## Pd₇V in Fm3̄m
GGA-PBEsol results
remark: another spin order may be lower
net magnetisation: 1.20 μB per formula unit

## BiCe₂N₂ in I4/mmm
r²SCAN+rVV10 results
net magnetisation: 0.00 μB per formula unit

## AlCoPtZr in F4̄3m
DFT-LDA results
remark: not the ground state
net magnetisation: 0.05 μB per formula unit

## Hg3W8Se16 in P-3m1
r²SCAN+rVV10 results
net magnetisation: 0.00 μB per formula unit